Calculated properties

When Ac3AlVS7 (actinium aluminum vanadium sulfide) in P6_3, No. 173 is calculated with r²SCAN, the closest Al–S contact distance is 2.21 Å, the closest V–S contact distance is 2.56 Å and the closest Ac–S contact distance is 2.98 Å.